Calculated properties

We ran DFT (PBEsol) on NaLiS (space group F-43m) (remark: doubtful) and found that its Grüneisen parameter at 300 K is 1.503.